Simulation summary

## FePd7Cu4 (space group P-3m1)
r2SCAN meta-GGA results
electric field gradient Vzz at Fe: -2.22 ×10²¹ V/m²
electric field gradient asymmetry η at the iron nucleus: 0.00

## tin sesquioxide (space group #148), hole carriers
r2SCAN + spin-orbit coupling results
thermoelectric power at 600 K and a carrier density of 1e+18 cm⁻³: 543 μV K⁻¹
thermoelectric power at 600 K and a carrier density of 1e+19 cm⁻³: 346 μV K⁻¹
thermoelectric power at 600 K and a carrier density of 1e+20 cm⁻³: 166 μV K⁻¹
thermoelectric power at 600 K and a carrier density of 1e+21 cm⁻³: 75 μV K⁻¹

## Cd2F8MnSr (space group #82)
r2SCAN+U results
Weiss constant θ: -0.85 K

## C18H16BNO4 (space group #9)
r2SCAN+rVV10 results
theoretical energy gap: 2.3 eV

## Ba3Mo2O9 (space group R-3m)
r2SCAN meta-GGA results
bulk elastic modulus: 104 GPa

## Cu2Sc2Zn15 (space group #166)
r2SCAN meta-GGA results
energy width ΔE of the hyperbolic window: 0.00 eV
interband ε2 averaged over 800–2500 nm: 47

## Fe3Pd (space group #65)
PBEsol+DMFT results
long-time d-shell moment in the paramagnet (maximum over sites): 2.293 μ_B
largest instantaneous d-electron local moment: 2.622 μ_B

## Al4CuNi3Y2 (space group #115)
r2SCAN meta-GGA results
n(Al 3p) per atom summed over filled states: 2.4
centre of gravity of the occupied Al 3p states with respect to the Fermi energy: -2.81 eV

## Ba2HfS2Se2 (space group #139), La replacing Ba (La_Ba), in the growth that favours it most
r2SCAN+rVV10 with HSE06 band edges results
ΔEf(q = +1) with the Fermi energy at the VBM: -1.49 eV
ΔEf(q = 0) with the Fermi energy at the VBM: -0.09 eV

## yttrium niobate (space group #12)
DFT (PBEsol) results
formation energy: -3.2 eV/atom

## Al6NiTi (space group #5)
r2SCAN+rVV10 results
DOS within ~0.4 eV of EF: 0.385 states/eV per atom

## SrMg2AuGe (space group I4mm)
r2SCAN meta-GGA results
n(Au 5d) per atom summed over filled states: 9.8
centre of gravity of the occupied Au 5d states with respect to the Fermi energy: -4.88 eV
n(Ge 4s) per atom summed over filled states: 1.7
centre of gravity of the occupied Ge 4s states with respect to the Fermi energy: -8.20 eV
n(Ge 4p) per atom summed over filled states: 4.2
centre of gravity of the occupied Ge 4p states with respect to the Fermi energy: -1.91 eV

## AuSn2 (space group #58)
r2SCAN meta-GGA results
n(Au 5d) per atom summed over filled states: 9.5
centre of gravity of the occupied Au 5d states with respect to the Fermi energy: -5.37 eV
n(Sn 5s) per atom summed over filled states: 1.6
centre of gravity of the occupied Sn 5s states with respect to the Fermi energy: -7.06 eV
n(Sn 5p) per atom summed over filled states: 2.5
centre of gravity of the occupied Sn 5p states with respect to the Fermi energy: -2.98 eV

## Hf2ZrPd4Sb4 (space group I-42m)
r2SCAN meta-GGA results
atomic volume: 23 Å^3/atom

## Mo4Al3 (space group I4/mmm)
r2SCAN meta-GGA results
reflectance (λ = 450 nm): 56 %
reflectance (λ = 550 nm): 50 %
reflectance (λ = 633 nm): 51 %
reflectance (λ = 650 nm): 50 %

## CaMnO6RuSr (space group #4)
r2SCAN+U results
atomic volume: 12 Å^3/atom

## Ag4Mg5Ni (space group #123)
r2SCAN meta-GGA results
elastic stiffness C11: 98.7 GPa
elastic stiffness C12: 60.0 GPa
elastic stiffness C13: 68.6 GPa
elastic stiffness C33: 83.3 GPa
elastic stiffness C44: 58.3 GPa
elastic stiffness C66: 50.9 GPa

## Cl4SSm2 (space group #15), hole carriers
r2SCAN + spin-orbit coupling results
thermoelectric power at room temperature and a carrier density of 1e+18 cm⁻³: 698 μV K⁻¹
thermoelectric power at room temperature and a carrier density of 1e+19 cm⁻³: 500 μV K⁻¹
thermoelectric power at room temperature and a carrier density of 1e+20 cm⁻³: 303 μV K⁻¹
thermoelectric power at room temperature and a carrier density of 1e+21 cm⁻³: 118 μV K⁻¹

## lacroixite (AlFNaO4P)
r2SCAN meta-GGA results
bulk elastic modulus: 119 GPa

## CuSnSbSe3 (space group P21/m)
HSE06 + spin-orbit coupling results
undoped Seebeck coefficient along the best-conducting direction at room temperature: -470 μV K⁻¹
undoped Seebeck coefficient along the best-conducting direction at 600 K: 188 μV K⁻¹
undoped Seebeck coefficient along the best-conducting direction at 900 K: 127 μV K⁻¹
Seebeck coefficient α without doping (second most conductive axis, T = 300 K): 317 μV K⁻¹
Seebeck coefficient α without doping (second most conductive axis, T = 600 K): -248 μV K⁻¹
Seebeck coefficient α without doping (second most conductive axis, T = 900 K): -170 μV K⁻¹

## Ba2BiO6Rh (space group #225)
r2SCAN meta-GGA results
interband contribution to ε2 at 3 eV: 8.4
interband contribution to ε2 at 5 eV: 2.4

## La2MgRh5B2 (space group P4/mbm)
r2SCAN meta-GGA results
electric field gradient Vzz at La: 30.2 ×10²¹ V/m²
electric field gradient asymmetry η at the lanthanum nucleus: 0.24
magnitude of e²qQ/h at the La site: 150 MHz
highest La NQR frequency: 32.0 MHz
electric field gradient Vzz at Mg: 0.39 ×10²¹ V/m²
electric field gradient asymmetry η at the magnesium nucleus: 0.00

## Rb2NaYbBr6 (space group Fm-3m)
r2SCAN+rVV10 results
E_above_hull: 14 meV/atom
cohesive energy: 3.32 eV/atom
crystallographic density Dx: 4.15 g/cc
energy of formation including the spin-orbit interaction: -1.935 eV/atom

## Cr2Ir3Mg (space group #123)
r2SCAN meta-GGA results
formation energy: -0.3 eV/atom